Calculated properties

## HfFeB4 (Cmmm)
DFT-r2SCAN results
sizes of spin moments (with spin-orbit coupling, Fe): 1.06 μB

## Ti$_{2}$Pt$_{2}$InAl (P$\bar{6}$m2, hexagonal)
DFT-r2SCAN results
sizes of spin moments (with spin-orbit coupling, Ti): 0.49 μB

## LaMgFeSnO$_{6}$ (Pc, monoclinic)
r2SCAN+U results
sizes of spin moments (with spin-orbit coupling, Fe): 3.98 μB

## V2RhPt (Cmmm)
DFT-r2SCAN results
sizes of spin moments (with spin-orbit coupling, V): 0.82 μB